First-principles data

1. tetragonal Ni2Al3 [I4/mmm]: r2SCAN cell volume V 124.7 Å³, number of formula units Z 2
2. Ca2Sb [I4/mmm]: PBE cell volume V 382.3 Å³, number of formula units Z 4, volume per atom 31.86 Å³